Calculated properties

We ran r2SCAN meta-GGA on In₃ZnBa in I4̄m2, No. 119 and found that its density of states within about 0.2 eV of the Fermi level is 0.358 states/eV per atom, its elastic constant C11 is 64.84 GPa, its elastic constant C12 is 22.68 GPa, its elastic constant C13 is 35.09 GPa, its elastic constant C33 is 70.00 GPa and its elastic constant C44 is -1.02 GPa.

When CeB4 in P4/mbm is calculated with r2SCAN meta-GGA, the nearest neighbours (B–B) is 1.65 Å and the nearest neighbours (Ce–B) is 2.74 Å.

We ran HSE06 hybrid DFT on CoYS₃ in Pnma, No. 62 and found that its computed least direct gap is 0.98 eV and its computed band gap with spin-orbit coupling is 0.98 eV.

When In₄SrBaO₈ in Pm, No. 6 is calculated with r2SCAN meta-GGA, the electron effective mass is 0.32 m_e.